Simulation summary

gallium monoarsenide, (Va<sub>As</sub>–H<sub>i</sub>) defect complex
functional: hybrid DFT (HSE06)
remark: v_As–H_i can rearrange into a lower defect; v_As can rearrange into a lower defect
association energy for p-type limit, E<sub>F</sub> = E<sub>v</sub> (energy released on pairing): 1.32 eV
association energy for E<sub>F</sub> = E<sub>v</sub> + E<sub>g</sub>/2 (energy released on pairing): 1.67 eV
association energy for neutral defects (energy released on pairing): 2.62 eV

diamond-cubic Ge (Fd-3m), S on Ge's site next to Si on Ge's site
functional: DFT (r2SCAN)
association energy for S<sub>Ge</sub> (q = +2) + Si<sub>Ge</sub> (q = 0) -> (S<sub>Ge</sub>–Si<sub>Ge</sub>) (q = +2) (energy released on pairing): -0.04 eV
association energy for S<sub>Ge</sub> (q = +1) + Si<sub>Ge</sub> (q = 0) -> (S<sub>Ge</sub>–Si<sub>Ge</sub>) (q = +1) (energy released on pairing): -0.01 eV

α-aluminum(III) oxide (R-3c, No. 167), (Ca<sub>Al</sub>–Ti<sub>Al</sub>) defect complex
functional: hybrid DFT (HSE06)
association energy for Ca<sub>Al</sub> (q = +1) + Ti<sub>Al</sub> (q = +1) -> (Ca<sub>Al</sub>–Ti<sub>Al</sub>) (q = +2) (energy released on pairing): 0.04 eV
association energy for Ca<sub>Al</sub> (q = 0) + Ti<sub>Al</sub> (q = +1) -> (Ca<sub>Al</sub>–Ti<sub>Al</sub>) (q = +1) (energy released on pairing): 0.36 eV
association energy for Ca<sub>Al</sub> (q = -1) + Ti<sub>Al</sub> (q = +1) -> (Ca<sub>Al</sub>–Ti<sub>Al</sub>) (q = 0) (energy released on pairing): 0.68 eV
association energy for Ca<sub>Al</sub> (q = -1) + Ti<sub>Al</sub> (q = 0) -> (Ca<sub>Al</sub>–Ti<sub>Al</sub>) (q = -1) (energy released on pairing): 0.13 eV
association energy for Ca<sub>Al</sub> (q = -1) + Ti<sub>Al</sub> (q = -1) -> (Ca<sub>Al</sub>–Ti<sub>Al</sub>) (q = -2) (energy released on pairing): -0.35 eV

HfZrO4 (Pc), Al on Zr's site next to Si on Hf's site, an ordered alloy
functional: hybrid DFT (HSE06)
association energy for E<sub>F</sub> = E<sub>v</sub> + E<sub>g</sub>/2 (energy released on pairing): 0.49 eV
association energy for neutral defects (energy released on pairing): 0.59 eV

cubic yttrium sesquioxide, (Si<sub>Y</sub>–H<sub>i</sub>) defect complex
functional: PBE0
association energy for Si<sub>Y</sub> (q = +1) + H<sub>i</sub> (q = +1) -> (Si<sub>Y</sub>–H<sub>i</sub>) (q = +2) (energy released on pairing): 0.39 eV
association energy for Si<sub>Y</sub> (q = +1) + H<sub>i</sub> (q = -1) -> (Si<sub>Y</sub>–H<sub>i</sub>) (q = 0) (energy released on pairing): 0.25 eV

monoclinic zirconium(IV) oxide (P2<sub>1</sub>/c, No. 14), (Al<sub>Zr</sub>–La<sub>Zr</sub>) defect complex
functional: hybrid DFT (HSE06)
association energy for Al<sub>Zr</sub> (q = -1) + La<sub>Zr</sub> (q = -1) -> (Al<sub>Zr</sub>–La<sub>Zr</sub>) (q = -2) (energy released on pairing): 0.39 eV

HfO2 (Pca21), Sc on Hf's site next to interstitial H
functional: hybrid DFT (HSE06)
association energy for E<sub>F</sub> = E<sub>v</sub> + E<sub>g</sub>/2 (energy released on pairing): 0.44 eV
association energy for n-type limit, E<sub>F</sub> = E<sub>c</sub> (energy released on pairing): -0.02 eV
association energy for neutral defects (energy released on pairing): 5.21 eV

beta-trisilicon tetranitride, (C<sub>Si</sub>–Va<sub>Si</sub>) defect complex
functional: hybrid DFT (HSE06)
remark: C_Si–v_Si can rearrange into a lower defect; v_Si can rearrange into a lower defect
association energy for neutral defects (energy released on pairing): 2.36 eV

zinc monoselenide, (In<sub>Zn</sub>–Va<sub>Zn</sub>) defect complex
functional: hybrid DFT (HSE06)
remark: the host may rearrange around In_Zn–v_Zn(+1); the host may rearrange around v_Zn(+1)
association energy for p-type limit, E<sub>F</sub> = E<sub>v</sub> (energy released on pairing): 0.22 eV

zinc-blende InP (F-43m), C on P's site next to Mg on In's site
functional: DFT (r2SCAN)
association energy for C<sub>P</sub> (q = -1) + Mg<sub>In</sub> (q = -1) -> (C<sub>P</sub>–Mg<sub>In</sub>) (q = -2) (energy released on pairing): -0.40 eV

α-quartz silicon(IV) oxide (P3<sub>2</sub>21, No. 154), (B<sub>Si</sub>–Hf<sub>Si</sub>) defect complex
functional: PBE0
remark: the host may rearrange around B_Si–Hf_Si(+1)
association energy for B<sub>Si</sub> (q = +1) + Hf<sub>Si</sub> (q = 0) -> (B<sub>Si</sub>–Hf<sub>Si</sub>) (q = +1) (energy released on pairing): 0.53 eV

indium gallium zinc oxide (P2/m, No. 10), (N<sub>O</sub>–Si<sub>Ga</sub>) defect complex, an ordered alloy
functional: hybrid DFT (HSE06)
remark: the host may rearrange around N_O(+2)
association energy for N<sub>O</sub> (q = +2) + Si<sub>Ga</sub> (q = +1) -> (N<sub>O</sub>–Si<sub>Ga</sub>) (q = +3) (energy released on pairing): -0.35 eV

c-diindium trioxide, (Hf<sub>In</sub>–Zr<sub>In</sub>) defect complex
functional: hybrid DFT (HSE06)
association energy for Hf<sub>In</sub> (q = +1) + Zr<sub>In</sub> (q = +1) -> (Hf<sub>In</sub>–Zr<sub>In</sub>) (q = +2) (energy released on pairing): -0.28 eV

diamond cubic Si (Fd-3m), Bi on Si's site next to Ga on Si's site
functional: hybrid DFT (HSE06)
association energy for Bi<sub>Si</sub> (q = +1) + Ga<sub>Si</sub> (q = -1) -> (Bi<sub>Si</sub>–Ga<sub>Si</sub>) (q = 0) (energy released on pairing): 0.67 eV

aluminium nitride, (B<sub>Al</sub>–S<sub>N</sub>) defect complex
functional: DFT (r2SCAN)
association energy for B<sub>Al</sub> (q = 0) + S<sub>N</sub> (q = +1) -> (B<sub>Al</sub>–S<sub>N</sub>) (q = +1) (energy released on pairing): 1.11 eV

aluminium arsenide, (Si<sub>Al</sub>–Si<sub>Al</sub>) defect complex
functional: hybrid DFT (HSE06)
association energy for Si<sub>Al</sub> (q = +1) + Si<sub>Al</sub> (q = +1) -> (Si<sub>Al</sub>–Si<sub>Al</sub>) (q = +2) (energy released on pairing): -0.35 eV
association energy for Si<sub>Al</sub> (q = +1) + Si<sub>Al</sub> (q = +1) + 2 e⁻ -> (Si<sub>Al</sub>–Si<sub>Al</sub>) (q = 0) (energy released on pairing): 0.44 eV

ceria (ceric oxide), (Sc<sub>Ce</sub>–Va<sub>O</sub>) defect complex
functional: hybrid DFT (HSE06)
remark: the host may rearrange around Sc_Ce(+2)
association energy for Fermi level at the host's own trapped hole's level (energy released on pairing): -0.10 eV

h-boron nitride (P6<sub>3</sub>/mmc, No. 194), (B<sub>N</sub>–H<sub>i</sub>) defect complex
functional: hybrid DFT (HSE06)
remark: B_N(+1) may not be converged
association energy for p-type limit, E<sub>F</sub> = E<sub>v</sub> (energy released on pairing): -0.14 eV

gallium mononitride, (Li<sub>Ga</sub>–Sc<sub>Ga</sub>) defect complex
functional: hybrid DFT (HSE06)
association energy for p-type limit, E<sub>F</sub> = E<sub>v</sub> (energy released on pairing): 0.07 eV
association energy for E<sub>F</sub> = E<sub>v</sub> + E<sub>g</sub>/2 (energy released on pairing): 0.10 eV
association energy for n-type limit, E<sub>F</sub> = E<sub>c</sub> (energy released on pairing): 0.10 eV
association energy for neutral defects (energy released on pairing): 0.07 eV

wurtzite ZnO (P63mc), Na on Zn's site next to Na on Zn's site
functional: hybrid DFT (HSE06)
remark: a level of Na_Zn may be missing
association energy for p-type limit, E<sub>F</sub> = E<sub>v</sub> (energy released on pairing): 0.47 eV
association energy for E<sub>F</sub> = E<sub>v</sub> + E<sub>g</sub>/2 (energy released on pairing): -0.57 eV
association energy for n-type limit, E<sub>F</sub> = E<sub>c</sub> (energy released on pairing): -0.57 eV
association energy for neutral defects (energy released on pairing): 0.47 eV

A-lanthanum sesquioxide, (N<sub>O</sub>–Va<sub>La</sub>) defect complex
functional: DFT (r2SCAN)
remark: N_O(+4) may not be converged
association energy for N<sub>O</sub> (q = +4) + Va<sub>La</sub> (q = -3) -> (N<sub>O</sub>–Va<sub>La</sub>) (q = +1) (energy released on pairing): 3.65 eV

gallium(III) antimonide, (Ga<sub>Sb</sub>–Va<sub>Sb</sub>) defect complex
functional: DFT (r2SCAN)
remark: Ga_Sb–v_Sb can rearrange into a lower defect; v_Sb can rearrange into a lower defect
association energy for Ga<sub>Sb</sub> (q = -2) + Va<sub>Sb</sub> (q = +1) -> (Ga<sub>Sb</sub>–Va<sub>Sb</sub>) (q = -1) (energy released on pairing): 0.63 eV

rutile titanium(IV) oxide (P4<sub>2</sub>/mnm, No. 136), (Ga<sub>Ti</sub>–Nb<sub>Ti</sub>) defect complex
functional: hybrid DFT (HSE06)
remark: sensitive to the host's soft mode
association energy for Fermi level at the host's own trapped hole's level (energy released on pairing): -0.05 eV
association energy for E<sub>F</sub> = E<sub>v</sub> + E<sub>g</sub>/2 (energy released on pairing): 0.00 eV
association energy for Fermi level at the host's own trapped electron's level (energy released on pairing): 0.09 eV
association energy for neutral defects (energy released on pairing): 2.88 eV

beta-gallium sesquioxide, (Ge<sub>Ga</sub>–Ge<sub>Ga</sub>) defect complex
functional: hybrid DFT (HSE06)
association energy for Ge<sub>Ga</sub> (q = +1) + Ge<sub>Ga</sub> (q = +1) -> (Ge<sub>Ga</sub>–Ge<sub>Ga</sub>) (q = +2) (energy released on pairing): -0.34 eV